First-principles data

compound, space group, theory, result
Y-Ru compound Y2Ru, "I4/mcm, No. 140", "r²SCAN, harmonic, at constant volume", "Cv (r2SCAN, harmonic, T = 298 K) 72.6 J/(mol K)"
FeNiB, Ima2, r2SCAN, energy above the convex hull 51 meV/atom; cohesive energy 5.38 eV atom⁻¹; N(EF) 0.47 per eV per atom; Sommerfeld constant without mass enhancement 3.33 mJ/(mol K²); ρ_calc 7.80 g/cm³